DFT results

Q: What does PET-OMat-S (machine-learned potential) give for BaTiTe3 (space group #156)?
A: The unit cell volume (Z = 1) is 172.2 Å³ and the volume per atom is 34.45 Å³.

Task: estimate the r²SCAN result for Ti3Nb3Ge4 (space group Amm2).
Answer: unit cell volume (Z = 2) 326.0 Å³

Task: estimate the PET-OMat-S (machine-learned potential) result for MgZn3S2Te2 (space group #5).
Answer: unit cell volume 406.1 Å³ and number of formula units Z 2

Q: What does rigid-ion Morse (force field) give for B3 zinc monoxide?
A: The unit cell volume (Z = 4) is 93.24 Å³.

Task: estimate the r²SCAN result for NaMoGa2F6 (space group Fm-3m).
Answer: unit cell volume (40 atoms) 606.4 Å³

Task: estimate the PET-OMat-S (machine-learned potential) result for Sn2TeS (space group P4/mmm).
Answer: unit cell volume 117.2 Å³, number of atoms in the cell 4 and volume per atom 29.29 Å³

Task: estimate the PET-OMAD-S (machine-learned potential) result for ScCuHfS4 (space group #74).
Answer: unit cell volume 541.7 Å³ and number of atoms in the cell 28

Q: What does r²SCAN give for YHg2 (space group #191)?
A: The unit cell volume is 71.52 Å³ and the number of formula units Z is 1.

Q: What does rVV10 give for Re2S3Se (space group #160)?
A: The unit cell volume (hexagonal axes) is 686.3 Å³ and the number of formula units Z is 6.

Q: What does r²SCAN give for ZrTe (space group P-6m2)?
A: The unit cell volume is 48.52 Å³, the number of formula units Z is 1 and the volume per atom is 24.26 Å³.

Q: What does r²SCAN give for Nb5NiSn3 (space group #193)?
A: The unit cell volume is 328.3 Å³ and the number of formula units Z is 2.

Q: What does r2SCAN+rVV10 give for Rh2O3(II)-type aluminum(III) oxide?
A: The unit cell volume is 165.6 Å³ and the number of atoms in the cell is 20.

Q: What does r²SCAN give for Th2Mn3Co (space group P63/mmc)?
A: The unit cell volume is 226.4 Å³ and the number of formula units Z is 2.

Q: What does r2SCAN+U+rVV10 give for KCoScCl6 (space group #5)?
A: The unit cell volume is 478.8 Å³, the number of atoms in the cell is 18 and the volume per atom is 26.60 Å³.

Task: estimate the r2SCAN+U result for AcCo2PaO6 (space group #148).
Answer: unit cell volume (hexagonal axes) 464.4 Å³, number of atoms in the cell 30 and volume per atom 15.48 Å³

Q: What does PET-OMAD-S (machine-learned potential) give for Ca3MgSe4 (space group #221)?
A: The unit cell volume is 193.0 Å³ and the number of atoms in the cell is 8.

Task: estimate the PET-OMat-S (machine-learned potential) result for Be12Pt (space group #139).
Answer: unit cell volume 219.1 Å³, number of formula units Z 2 and volume per atom 8.428 Å³

Task: estimate the LDA result for V2Co2SiGe (space group #115).
Answer: unit cell volume (6 atoms) 77.15 Å³

Task: estimate the PBE result for GaAlNP (space group #156).
Answer: unit cell volume (Z = 1) 63.74 Å³

Task: estimate the r²SCAN result for ThNi4Cd (space group F-43m).
Answer: unit cell volume 356.6 Å³ and number of atoms in the cell 24

Q: What does PBE0 give for neodymium aluminum oxide perovskite (space group #167)?
A: The unit cell volume (hexagonal axes, 30 atoms) is 316.8 Å³.

Task: estimate the r²SCAN result for HfTi3C4 (space group Pmmm).
Answer: unit cell volume (8 atoms) 90.69 Å³

Q: What does PET-OMat-S (machine-learned potential) give for Ca4Fe4P4CN3 (space group #107)?
A: The unit cell volume is 440.8 Å³, the number of atoms in the cell is 32 and the volume per atom is 13.77 Å³.

Q: What does r²SCAN give for LuScGe2 (space group Pm)?
A: The unit cell volume (Z = 1) is 80.15 Å³.